Computed values

SnWSe<sub>4</sub> (Imma, no. 74) | DFT (PBEsol) | unit cell volume: 609.7 Å³ | number of formula units Z: 4 | volume per atom: 25.41 Å³
AlIn2Ga3P6 (Cm) | revPBE+D3(BJ) | unit cell volume: 519.1 Å³ | number of formula units Z: 2 | volume per atom: 21.63 Å³
Lu<sub>2</sub>TeS (R-3m, no. 166) | MS0 | unit cell volume (hexagonal axes): 275.2 Å³ | number of formula units Z: 3
GaMg<sub>6</sub>LiO<sub>8</sub> (P4/mmm, no. 123) | DFT (r2SCAN) | unit cell volume: 147.0 Å³ | number of atoms in the cell: 16
K3MoO4 (I-43m) | DFT (PBEsol) | unit cell volume: 289.7 Å³ | number of atoms in the cell: 16
CdZn2Cl6 (C2/c) | r2SCAN+rVV10 | unit cell volume (36 atoms): 940.0 Å³ | volume per atom: 26.11 Å³
Zn<sub>5</sub>Ni<sub>3</sub>Co<sub>2</sub> (P4mm, no. 99) | DFT (r2SCAN) | unit cell volume: 118.5 Å³ | number of atoms in the cell: 10
Pb<sub>2</sub>LiNaCl<sub>6</sub> (R3, no. 146) | DFT (PBEsol) | unit cell volume (hexagonal axes): 783.5 Å³ | number of atoms in the cell: 30
Co<sub>3</sub>AgNb<sub>2</sub> (R-3m, no. 166) | MACE-MPA-0 (machine-learned potential) | unit cell volume (hexagonal axes, 18 atoms): 253.1 Å³
YZrNb2Ge2 (P4mm) | SCAN | unit cell volume: 119.2 Å³ | number of formula units Z: 1
CuPdBa<sub>2</sub>P<sub>2</sub> (Amm2, no. 38) | DFT (r2SCAN) | unit cell volume: 286.9 Å³ | number of formula units Z: 2 | volume per atom: 23.91 Å³
Mn<sub>2</sub>LuKO<sub>6</sub> (Cmmm, no. 65) | DFT (r2SCAN) | unit cell volume: 416.8 Å³ | number of formula units Z: 4 | volume per atom: 10.42 Å³
Cs2CaCd2S4 (C2/m) | MACE-MPA-0 (machine-learned potential) | unit cell volume (18 atoms): 544.9 Å³
ordered Si<sub>0.25</sub>Ge<sub>0.75</sub>O<sub>2</sub> (P3m1, no. 156) | DFT (PBE) | unit cell volume (12 atoms): 248.4 Å³
AgCuAl2Se4 (I-42m) | DFT (PBEsol) | unit cell volume: 361.7 Å³ | number of formula units Z: 2
BiNa<sub>2</sub>RbCs<sub>3</sub>As (P3m1, no. 156) | vdW-DF2 | unit cell volume: 375.7 Å³ | number of formula units Z: 1